| Formula | Symmetry | Case | Theory | Result | measured |
|---|---|---|---|---|---|
| Cl1 Cu6 Ir1 O8 | Fm$\bar{3}$m | - | r2SCAN meta-GGA | density 6.61 g/cm³; energy above competing phases -11 meV/atom; cohesive energy 4.20 eV/atom | - |
| B2 Mn2 Ni1 O6 | Pnn2 | - | r²SCAN+U | density 4.33 g/cm³; energy above competing phases 32 meV/atom | - |
| Br3 Cl5 Na1 Nb1 | P1 | - | r²SCAN+rVV10 | lowest optical vibration at Γ 30 cm⁻¹; highest vibration at Γ, with the longitudinal shift 383 cm⁻¹ | - |
| O3 Pd1 Te1 | C2/m | - | r2SCAN meta-GGA | electronic permittivity 5.74 | - |
| In7 Lu1 P8 S32 | C2 | without spin polarization | r²SCAN+rVV10 | density 3.23 g/cm³; cohesive energy 3.68 eV/atom | - |
| C1 Fe3 Nb3 | Fd$\bar{3}$m | - | r²SCAN, from the Fermi surface | mean plasma frequency 1.75 eV | - |
| B4 Tc1 Ti2 | Imm2 | - | r2SCAN meta-GGA | resistivity at 300 K of a square wire 8 nm wide in r2SCAN 38.3 μΩ cm | - |
| Ga1 In1 Se1 Te1 | P3m1 | ultrathin sheet, 1 layer thick | PET-OMAD-S+D3(BJ) (machine-learned potential) | cleavage energy 0.45 J/m2 | - |
| half-Heusler TiNiSn | F$\bar{4}$3m | pressure: 2.5 GPa | r2SCAN meta-GGA | electron effective mass 0.77 m_e | TiNiSn (half-Heusler, F-43m): electron mass = 1.9 m_e (polycrystal, 1.3e+19 carriers per cm³, 298 K, density-of-states, derived from Seebeck coefficient and carrier density, minor Ti6Sn5 and Sn phases, Seebeck and Hall) |
| Pd1 Sn1 Te2 Zr2 | P$\bar{4}$m2 | - | r2SCAN meta-GGA | volume 22.9 Å³/atom | - |
| Li5Al6H4 | P-3m1 | wavelength: 633, thickness: 10 | r²SCAN+rVV10 | least plasma energy over polarisations 0.56 eV; reflectance at 633 nm 86 %; plasmonic quality −ε1/ε2 at 633 nm 0.43; lightness L* 95; redness a* -1; yellowness b* 1 | - |
| AlPCl8 | P-4 | - | GGA-PBE | magnetic moment 0.00 μB/atom | - |